## Sr₂Cu₂Al (No. 166), +2.4% biaxial strain in (0001), no Poisson relaxation
r2SCAN results
N(E) within ~0.2 eV of E_F: 0.645 states/eV per atom
total energy per atom referenced to zero strain: 11.64 meV per atom
mean in-plane stress σ_∥ (positive = tensile): 2.506 GPa

## W₂MoSe₄S₂ (No. 156), holes in the valence band
HSE06 + SOC results
thermopower S with 1e+18 carriers/cm³ at 900 K: 376 μV/K
thermopower S with 1e+19 carriers/cm³ at 900 K: 364 μV/K
thermopower S with 1e+20 carriers/cm³ at 900 K: 188 μV/K
thermopower S with 1e+21 carriers/cm³ at 900 K: 88 μV/K

## TiNb3Mo4 (Pmmm)
r2SCAN results
ρ × λ (worst axis): 8.38 ×10⁻¹⁶ Ω m²

## NbPt₂Cu (No. 139)
r2SCAN results
abs. cross section per particle volume (small sphere in water, 400–700 nm): 7.5 μm²/μm³
abs. cross section per particle volume (small sphere in water, 700–1350 nm): 4.2 μm²/μm³